monoclinic Cd3O2S (Cc, #9) by DFT-r2SCAN => unit cell volume (24 atoms) 450.9 Å³, volume per atom 18.79 Å³
rhombohedral Al2SbP (R3m, #160) by DFT-PBEsol => conventional cell volume (hexagonal axes) 295.6 Å³, number of formula units Z 3
monoclinic TiAsO4F (C2/m, #12) by SevenNet-0 (machine-learned potential) => volume of the conventional unit cell (28 atoms) 398.2 Å³
CuIn2Al2F15 (R-3c) by r2SCAN+rVV10 => unit-cell volume (hexagonal axes) 1399 Å³, number of atoms in the cell 120, volume per atom 11.66 Å³
tetragonal Sn4Cu (P4/nbm, #125) by DFT (LDA) => volume of the unit cell (10 atoms) 230.3 Å³
tetragonal GaAuSe2 (P42/m, #84) by MACE-MPA-0+D3(BJ) (machine-learned potential) => volume of the conventional unit cell (8 atoms) 228.6 Å³
CdHg3S4 (P3m1) by Stillinger-Weber (force field) => cell volume 401.0 Å³, number of atoms in the cell 16
orthorhombic CoTeO3 (Pnma, #62) by DFT-HSE06 => volume of the conventional unit cell (20 atoms) 241.8 Å³